Calculated properties

| crystal | space group | system | theory | remark | result |
|---|---|---|---|---|---|
| double perovskite Cs2NaInF6 | - | - | r²SCAN | - | energy of formation -3.0 eV/atom |
| Pd3Tl2S2 | R-3m | - | r²SCAN | - | resistivity rise at 300 K 0.35 % per K; resistivity at 77 K 14 μΩ cm; resistivity of 8nm wire along best of three axes at 300 K 100 μΩ cm; current weighted mean free path at 300 K 4.7 nm; Drude lifetime at 300 K 8.9 fs; electronic thermal conductivity by Wiedemann Franz at 300 K 11 W/(m K) |
| Pd4AgAu5 | P4/mmm | - | r²SCAN | - | permittivity at 633 nm (ε1) -9.6; permittivity at 633 nm (ε2) 16 |
| Ge2Se3 | R-3m | Sb at the Se position (6-fold site), 1 in every 21 substituted | vdW-DF3-opt2 | doubtful: it includes the strain energy of another functional's geometry | substitution energy 0.7 eV |
| Fm-3m Pt(111) on I4/mcm Mo5Si3(100), fit 4 | - | - | r2SCAN+rVV10 | - | work of separation 4.85 J/m²; shortest distance across 2.35 Å; contact potential 1.51 eV |
| La8As3NS3 | R-3m | - | r2SCAN+rVV10 | - | resistivity times mean free path along worst axis 41.4 ×10⁻¹⁶ Ω m²; spin polarisation of current -12 % |
| Ti6FeNi5 | P2/m | - | r²SCAN | - | resistivity times mean free path along worst axis 19.3 ×10⁻¹⁶ Ω m²; spin polarisation of current -37 % |
| CdIn2SnP4 | I-4 | - | HSE | - | computed band gap 1.2 eV |
| SrHfP2 | R-3m | - | Boltzmann equation in r2SCAN | without scattering by electrons; metallic, and in good metals electrons carry most of the heat; the lattice part leaves out scattering by electrons, so may be too high | electronic thermal conductivity by Wiedemann Franz at 300 K (PBEsol) 23.00 W/(m K); ratio of the best direction's lattice thermal conductivity to the worst's at 300 K by the Boltzmann equation in r2SCAN 1.41; lattice thermal conductivity in its worst direction at 300 K by the Boltzmann equation in r2SCAN 6.01 W/(m K); mean lattice thermal conductivity at 300 K by the Boltzmann equation in r2SCAN 7.64 W/(m K); mean lattice thermal conductivity in r2SCAN at 300 K in grains of 20 nm 3.18 W/(m K) |
| Gd2SiI2 | P-3m1 | - | HSE | - | computed band gap 0.4 eV |
| K3NaMn2Cl9 | P-3m1 | - | r2SCAN+U+rVV10 | - | magnetisation 0.28 T; spin polarisation at Fermi level 100 % |
| AgCd2ZnF8 | P-1 | - | HSE | - | sizes of the largest moments within atomic spheres (Ag) 0.64 μB |
| Zn3In2Se6(10-10) | R3 | - | r²SCAN | - | surface energy 0.5 J/m2 |
| Pb3MgS4 | P4/mmm | (001) in-plane biaxial strain of +2% | r²SCAN | - | hole mass (harmonic mean over directions) 0.161 m_e; energy relative to the unstrained cell 8.370 meV/atom; mean in-plane stress, positive in tension 2.603 GPa |
| Al2S2IBr | Cm | - | r2SCAN+rVV10 | - | electron density of states mass 2.2 m_e; effective density of conduction states at 300 K 8e+19 per cm³; distance to the next conduction band 0.63 eV; hole mass 0.78 m_e; hole density of states mass 3.8 m_e; effective density of valence states at 300 K 1.9e+20 per cm³ |
| SrGa2O4 | Fd-3m | - | MACE-MPA-0 (machine-learned potential) | - | bulk modulus 122 GPa |